1. Sr<sub>2</sub>GaSiP (P2<sub>1</sub>/m, No. 11), at 600 K: r²SCAN+rVV10 median v<sub>g</sub> of heat-carrying phonons along the direction of lowest κ 1.5 km s⁻¹, median phonon scattering time for heat-carrying modes in the direction of poorest heat conduction 6.6 ps
2. Sr<sub>3</sub>GaN<sub>3</sub> (P6<sub>3</sub>/m, No. 176), H interstitial, in the growth that favours it most: r²SCAN with HSE06 band edges formation energy at the VBM for charge state +1 -0.95 eV, formation energy at the VBM for charge state 0 0.45 eV, formation energy at the VBM for charge state -1 2.02 eV